Computed values

crystal, space group, method, result
Ga2ZnZr2, "C2/m, No. 12", DFT (r2SCAN), E_hull 21 meV per atom; cohesive energy Ec 4.31 eV atom⁻¹; density of states at the Fermi level 0.65 per eV per atom; γ_bare 7.70 mJ/(mol K²); density ρ 7.16 g/cm³
AlCo6La12, "Im-3, No. 204", DFT (r2SCAN), E_hull 71 meV per atom; cohesive energy Ec 4.20 eV atom⁻¹; density of states at the Fermi level 0.82 per eV per atom; γ_bare 36.9 mJ/(mol K²); density ρ 6.49 g/cm³
Ir2RuNi, "Pmmm, No. 47", DFT (r2SCAN), E_hull 33 meV per atom; cohesive energy Ec 6.30 eV atom⁻¹; density of states at the Fermi level 0.99 per eV per atom; γ_bare 9.32 mJ/(mol K²); density ρ 17.14 g/cm³; DFT+SOC formation energy -0.014 eV atom⁻¹
CrPd12Cu3, P4/mmm, DFT (r2SCAN), E_hull 6 meV per atom; cohesive energy Ec 4.11 eV atom⁻¹; density of states at the Fermi level 1.15 per eV per atom; γ_bare 43.4 mJ/(mol K²); density ρ 11.05 g/cm³
MoS2 (molybdenum disulphide), "R-3m, No. 166", PBEsol+DMFT, Sommerfeld coefficient γ 3.201 mJ/(mol K²)
RhPt, Pmmn, DFT (r2SCAN), E_hull 11 meV per atom; cohesive energy Ec 5.58 eV atom⁻¹; density of states at the Fermi level 1.60 per eV per atom; γ_bare 7.52 mJ/(mol K²); density ρ 17.05 g/cm³; DFT+SOC formation energy -0.021 eV atom⁻¹
PdScSi2, "Cmcm, No. 63", DFT (r2SCAN), E_hull 69 meV per atom; cohesive energy Ec 5.09 eV atom⁻¹; density of states at the Fermi level 0.31 per eV per atom; γ_bare 2.96 mJ/(mol K²); density ρ 5.25 g/cm³
Y3Zn2Al9, Immm, DFT (r2SCAN), E_hull 39 meV per atom; cohesive energy Ec 3.80 eV atom⁻¹; density of states at the Fermi level 0.27 per eV per atom; γ_bare 9.0 mJ/(mol K²); density ρ 4.03 g/cm³